Simulation summary

CuInBr4 in P-42c
functional: r2SCAN+rVV10
volume of the unit cell (Z = 2): 355.2 Å³
volume per atom: 29.60 Å³

ordered BaAl1.5Ga0.5Te4 in P-42m, tetragonal
functional: PET-OMAD-S (machine-learned potential)
volume of the conventional unit cell (14 atoms): 473.4 Å³

GaInN2 in P3m1, trigonal
functional: MACE-MPA-0 (machine-learned potential)
cell volume V: 55.32 Å³
number of formula units Z: 1
volume per atom: 13.83 Å³

Au4OS in P-43m
functional: DFT (PBE)
conventional cell volume: 127.7 Å³
number of formula units Z: 1

AlCu2GaS4 in P-3m1, trigonal
functional: r2SCAN meta-GGA
volume of the conventional unit cell: 151.4 Å³
number of formula units Z: 1

sodium orthosilicate in P-1, triclinic
functional: r2SCAN+rVV10
unit cell volume (18 atoms): 224.5 Å³
volume per atom: 12.47 Å³

AsLaMg2S5 in P-1, triclinic
functional: r2SCAN+rVV10
volume of the unit cell (Z = 4): 746.6 Å³
volume per atom: 20.74 Å³

Rh3Cu2 in R-3m
functional: DFT-LDA
cell volume V (hexagonal axes, Z = 3): 187.8 Å³

Mo2SSeTe2 in C2/m, monoclinic
functional: HSE06+D3
conventional cell volume: 521.3 Å³
number of formula units Z: 4
volume per atom: 21.72 Å³

ordered Mg0.5Zn0.5O in Pmn21, orthorhombic
functional: DFT (PBEsol)
unit cell volume: 98.79 Å³
number of atoms in the cell: 8

Co4SiV3 in Pmmm, orthorhombic
functional: r2SCAN meta-GGA
cell volume V (Z = 1): 93.05 Å³

Si2TiV in Cmmm, orthorhombic
functional: LAK
conventional cell volume (8 atoms): 110.8 Å³

Al2LaO6Sb in R3, rhombohedral
functional: DFT (PBE)
volume of the unit cell (hexagonal axes): 337.3 Å³
number of formula units Z: 3
volume per atom: 11.24 Å³

Ni5Ti6Zn in C2/m, monoclinic
functional: r2SCAN meta-GGA
conventional cell volume (24 atoms): 328.6 Å³

ordered Mg0.25Cd0.25Zn0.5Te in Cm, monoclinic
functional: PBE+D3(BJ)
conventional cell volume: 500.4 Å³
number of atoms in the cell: 16

In2PbSn in I-4m2, tetragonal
functional: DFT-LDA
conventional cell volume (8 atoms): 210.1 Å³